Simulation summary

orthorhombic Br (elemental bromine) (Fmmm) | HSE06+D3 | calculated electronic band gap: 1.80 eV
ZnTe, V migration by the interstitial mechanism, zinc-blende, charge 0, unpaired electrons: 3 | RPA+ on r2SCAN's orbitals (remark: The search reached its limit of time before it had tried every likely hop, so a lower path is likelier than usual; In r2SCAN, at the highest saddle, a mostly filled level lies 0.31 eV above the host's conduction edge, so with that method's gap the defect may not hold this charge there; If the spin changes on the way, to 5 unpaired electrons, the barrier in r2SCAN could be as low as 0.73 eV; If the spin changes on the way, to 5 unpaired electrons, the barrier in HSE06 could be as low as 0.82 eV; r2SCAN's gap at that k-point is only 0.41 eV in one structure, and the RPA is unsure at small gaps; this method missed its lab check) | energy barrier for migration in three dimensions: 0.90 eV
orthorhombic Ti₂Co₃Al (Cmmm) | PET-OMat-S (machine-learned potential) | frequency of the lowest Γ-point optical mode (negative values denote imaginary frequencies): 145.9 cm-1
Bi2O2S (I4/mmm) | DFT (r2SCAN) | atomic volume: 17.7 Å3/atom